Ca3I3Sb [Pm-3m] was studied in r2SCAN+rVV10, averaged at 300 K, where its mean hole mass equals 0.48 mₑ.

Cl2GeNa2Se [Pmn21] was studied in r2SCAN+rVV10, averaged at 300 K, where its mean hole mass equals 0.18 mₑ.

tetragonal BiIO [P4/nmm] was studied in r2SCAN, averaged at 300 K, where its mean hole mass equals 0.79 mₑ.

Within r2SCAN+D4, averaged at 300 K, AsI3 [P63/mmc] is found to have a mean hole mass of 1.07 mₑ.

Within a calculation of effective masses (r2SCAN on HSE06+D3's structure, without spin-orbit coupling), I3Y [R-3] is found to have a mean hole mass of 0.85 mₑ, a density-of-states mass of the electrons of 6.51 mₑ, an electron mass in the lightest direction of 0.89 mₑ, an electrons' distance to the next band at their edge of 0.30 eV, a density-of-states mass of the holes of 1.16 mₑ and a hole mass in the lightest direction of 0.39 mₑ.

Within r2SCAN+rVV10, averaged at 300 K, Cr3Rb2Se4 [Cm] is found to have a mean hole mass of 1.28 mₑ.

SSeTh [P42/mmc] was studied in a calculation of effective masses (r2SCAN on HSE06's structure, without spin-orbit coupling), where its mean hole mass equals 0.65 mₑ, its density-of-states mass of the electrons equals 1.77 mₑ, its electron mass in the lightest direction equals 0.88 mₑ, its electron mass in the heaviest direction equals 0.91 mₑ, its electrons' distance to the next band at their edge equals 0.00 eV and its density-of-states mass of the holes in r2SCAN equals 3.48 mₑ.

Within r2SCAN, averaged at 300 K, AsO8PSb2 [P-1] is found to have a mean hole mass of 1.19 mₑ.

Within a calculation of effective masses (r2SCAN on HSE06's structure, without spin-orbit coupling), chalcopyrite BeCN2 [I-42d] is found to have a mean hole mass of 0.72 mₑ, a density-of-states mass of the electrons of 0.39 mₑ, an electron mass in the lightest direction of 0.35 mₑ, an electron mass in the heaviest direction of 0.49 mₑ, an electrons' distance to the next band at their edge of 3.85 eV and a density-of-states mass of the holes of 0.66 mₑ.

Within r2SCAN, averaged at 300 K, Na2BaSnS4 [I-42m] is found to have a mean hole mass of 1.35 mₑ.

Within r2SCAN+rVV10, averaged at 300 K, GaGeTe [P-3m1] is found to have a mean hole mass of 0.39 mₑ.

In2Se4Zn [Amm2] was studied in r2SCAN, averaged at 300 K, where its mean hole mass equals 0.67 mₑ.

Bi2Mg2Sr [P-3m1] was studied in r2SCAN+rVV10, averaged at 300 K, where its mean hole mass equals 0.44 mₑ.

Within r2SCAN, averaged at 300 K, α-BrNTi [Pmmn] is found to have a mean hole mass of 0.38 mₑ.

SrZnSn2O6 [P-31m] was studied in a calculation of effective masses (r2SCAN on HSE06's structure, without spin-orbit coupling), where its mean hole mass equals 5.21 mₑ, its density-of-states mass of the electrons equals 0.36 mₑ, its electron mass in the lightest direction equals 0.33 mₑ, its electron mass in the heaviest direction equals 0.46 mₑ, its electrons' distance to the next band at their edge equals 3.85 eV and its density-of-states mass of the holes equals 12.48 mₑ.

TlVO3 [R-3] was studied in r2SCAN+rVV10, averaged at 300 K, where its mean hole mass equals 0.89 mₑ.

Within r2SCAN+rVV10, averaged at 300 K, Tl3VO4 [Imm2] is found to have a mean hole mass of 0.89 mₑ.

stannite-type CuInMn2Se4 [I-42m] was studied in r2SCAN, averaged at 300 K, where its mean hole mass equals 2.76 mₑ.

Within r2SCAN+rVV10, averaged at 300 K, rock salt AgI is found to have a mean hole mass of 0.50 mₑ.

P2Se6Sn2 [R-3] was studied in a calculation of effective masses (r2SCAN on HSE06+D3's structure, without spin-orbit coupling), where its mean hole mass equals 0.50 mₑ, its density-of-states mass of the electrons equals 0.40 mₑ, its electron mass in the lightest direction equals 0.25 mₑ, its electron mass in the heaviest direction equals 1.11 mₑ, its electrons' distance to the next band at their edge equals 1.14 eV and its density-of-states mass of the holes equals 2.12 mₑ.

HgPSSe2 [P-1] was studied in r2SCAN+rVV10, averaged at 300 K, where its mean hole mass equals 0.81 mₑ.

Sr2NI [R-3m] was studied in r2SCAN+rVV10, averaged at 300 K, where its mean hole mass equals 10.58 mₑ.

Br2I2In3Tl [P21/m] was studied in r2SCAN+rVV10, averaged at 300 K, where its mean hole mass equals 0.32 mₑ.

Within r2SCAN, averaged at 300 K, andalusite (Al2O5Si) is found to have a mean hole mass of 4.06 mₑ.